Calculated properties

1. Mg2ZnN2 [I4/mmm], Mg on Zn's site: HSE06 hybrid DFT (remark: further charges may be stable) transition level (0/2+) above Ev 0.43 eV, transition level (0/2+) below Ec 0.90 eV
2. C12H10I3N2Sb [P-1]: r2SCAN+rVV10 electron effective mass m* 4.90 m_0
3. film of CaCO3 (10-11) on Li3PO4 (100): r2SCAN+rVV10 with HSE06 band edges valence band step from the substrate to the film 0.13 eV, conduction band step from the substrate to the film -0.70 eV
4. Ba4Ta2WO12 [R3m], holes: HSE06+SOC S (600 K, doping 1e+18 cm⁻³) 827 μV/K, S (600 K, doping 1e+19 cm⁻³) 629 μV/K, S (600 K, doping 1e+20 cm⁻³) 430 μV/K, S (600 K, doping 1e+21 cm⁻³) 232 μV/K
5. C7H9N [C2/c]: r2SCAN+rVV10 shifted to the HSE06 gap refractive index for 589 nm light polarised at an angle of 11° to the a-axis 1.53, refractive index nb at 589 nm 1.82, n(589 nm) at 49° from c 1.91
6. Sr7CaPd2O12 [R32], at 300 K: r2SCAN meta-GGA phonon frequency at 50% of cumulative κ_lat (grain size 100 nm) 76 cm^-1, phonon frequency at 90% of cumulative κ_lat (grain size 100 nm) 186 cm^-1
7. BiNiO(AsO4) [P-1]: r2SCAN+U antiferromagnetic ordering temperature 9.8 K, magnetic transition temperature from mean-field theory (MFT) 16 K, Curie-Weiss temperature θCW -14 K, magnon bandwidth 4.4 meV, highest magnon speed 2.8 km/s, lowest magnon propagation speed 0.64 km/s
8. Ag2CrO4 [I-42m]: r2SCAN shifted to the HSE06 gap ordinary index no at 589 nm (E ⊥ c) 2.53, refractive index along the c axis at 589 nm 2.98
9. HfMgN2 [R-3m], T/K = 600: r2SCAN meta-GGA phonon frequency at 50% of cumulative κ_lat (grain size 100 nm) 132 cm^-1, phonon frequency at 90% of cumulative κ_lat (grain size 100 nm) 368 cm^-1
10. HfK3S6U2 [C2/m]: r2SCAN meta-GGA S 3p orbital occupancy per atom 4.7, sulfur 3p band centre (filled states only, Fermi level at zero) -4.35 eV
11. novgorodovaite (Ca2(C2O4)Cl2·2H2O), (110) facet, outermost layer Ca, subsurface OH, from the bulk band edges: r2SCAN meta-GGA CBM depth below vacuum 2.5 eV
12. C2F2O4Xe [C2/m], at a pressure of 3 GPa: HSE06+D3(BJ) computed minimum vertical band gap 4.656 eV
13. Cu2Na3O6Sb [C2/m]: r2SCAN meta-GGA bulk modulus K 96 GPa
14. B3Mo [R-3m], (0001) biaxial strain, ε = +2.4%: HSE12s lowest ω_opt(Γ) (< 0 if imaginary) 254.1 cm^-1
15. Ni4PtZr [F-43m]: r2SCAN meta-GGA DOS(EF) (with SOC) 0.69 per eV per atom, E_coh (SOC) 5.33 eV/atom
16. BCa2Ir2 [Immm]: r2SCAN meta-GGA intraband plasma frequency 3.58 eV, vF,rms 5.82 ×10⁵ m/s, ρ0λ product 23.3 ×10⁻¹⁶ Ω m², lowest free-carrier plasma energy 2.35 eV, ħω_p (max) 5.20 eV, ρ × λ (best axis) 11.8 ×10⁻¹⁶ Ω m²